Simulation summary

IrK₂F₆ (P3̄m1) / r2SCAN / distance to the convex hull: 0.0 meV/atom / cohesive energy: 3.99 eV/atom / mass density: 4.84 g/cm3 / heat of formation with spin-orbit effects included: -2.453 eV/atom / SOC-corrected cohesive energy: 3.94 eV/atom
ordered Cd₀.₇₅Zn₀.₂₅Te (P4̄3m), Te(Zn) / DD-RSH-CAM / E_ZPL (electron capture, initial charge +1): 1.53 eV / Franck–Condon relaxation energy on electron trapping by the +1 charge state: 0.49 eV / mean phonon energy of the q → q − 1 electron-capture transition with q = +1: 15 meV / configuration-coordinate crossing-point barrier for electron capture by the +1 charge state: 0.56 eV / PL peak position for radiative electron capture by the +1 charge state: 1.05 eV / FWHM at 300 K of the luminescence from electron capture by a centre of charge +1: 0.38 eV
Sn₂Gd (Cmcm) / r2SCAN / ρλ along the worst axis: 25.5 ×10⁻¹⁶ Ω m²
MnTiB₂O₆ (R3̄) / r²SCAN+U / electron occupation of the 3d subshell per manganese atom: 5.1 / manganese 3d band centre (filled states only, valence band top at zero): -2.12 eV / electron occupation of the 3d subshell per titanium atom: 1.8 / titanium 3d band centre (filled states only, valence band top at zero): -4.59 eV / electron occupation of the 2p subshell per boron atom: 1.0 / boron 2p band centre (filled states only, valence band top at zero): -5.79 eV
MoTa₄C₄ (P3m1) / r2SCAN / K0: 309 GPa
Al₃RuZr₃Si₂ (P6̄2m) / r2SCAN / shear modulus G: 81.6 GPa / E: 206 GPa / ν: 0.26 / mass density: 5.58 g/cm3 / bulk modulus: 144 GPa
MAX-phase GaNb₂C / r2SCAN / Nb phonon band center: 209 1/cm / Ga phonon band center: 143 1/cm / C phonon band center: 593 1/cm
PtLi₂O₃ (C2/m) / HLE16 / average electronic part of the relative permittivity: 5.250 / polarization-averaged long-wavelength refractive index: 2.291
AuCuCs₂I₆ (I4/mmm) / r²SCAN+rVV10 shifted to the HSE06 gap / refractive index perpendicular to the c axis at 589 nm: 1.50 / n (E ∥ c, λ = 589 nm): 2.43
amorphous InGaZnO4, interstitial Au, mean over sites, Fermi level at the valence band's top, against fcc Au / r2SCAN (remark: the same calculation in HSE06 failed its lab check; a learned potential made the glass) / ΔHf of the defect, charge state +3: -0.38 eV / ΔHf of the defect, charge state +2: 0.25 eV / ΔHf of the defect, charge state +1: 0.50 eV / ΔHf of the defect, charge state 0: 2.69 eV / ΔHf of the defect, charge state -1: 4.36 eV
low quartz (SiO₂), (Liᵢ–Zr(Si)) defect complex / PBE0 / (+/0) charge transition level above the VBM: 6.55 eV
LaBaSe₂ (P6₃/mmc) / r²SCAN+rVV10 / reflectivity (450 nm): 12 % / reflectivity (550 nm): 10 % / reflectivity (633 nm): 12 % / reflectivity (650 nm): 13 %
Pt₂HfSe₆ (P3̄m1), pressure: 8 GPa / rVV10 / lowest q = 0 optical phonon frequency ν_opt (minus sign if imaginary): 40.28 1/cm
Y3Zn3Ga8 (Immm) / r2SCAN / bare intraband plasma frequency ħω_p: 4.27 eV / minimum principal-axis bare plasma energy ħω_p,min: 3.96 eV / lowest plasmon excitation energy: 14.17 eV / plasmonic FOM (−Re ε/Im ε) at 633 nm: 0.03 / solar absorptance of an opaque sample: 36 % / daylight transmission at 10 nm thickness: 15 %
NaHIBr (Cm) / r²SCAN+rVV10 shifted to the HSE06 gap / static index of refraction (electronic only): 1.87 / high-frequency dielectric constant ε∞: 3.50 / n(589 nm): 1.93 / birefringence Δn at long wavelengths: 0.478 / birefringence at a wavelength of 589 nm: 0.551 / Abbe number: 21
Si₀.₆₁₈B₀.₃₂₆C₀.₀₅₆:H glass (11 at.% H, ρ = 2.268 g/cm³) / r²SCAN+rVV10 (remark: a learned potential made the glass; this method failed its lab check; its conductivities tend to be low) / Allen–Feldman (AF) thermal conductivity at T = 300 K: 0.700 W/(m·K) / thermal diffusivity at 300 K: 0.367 mm²/s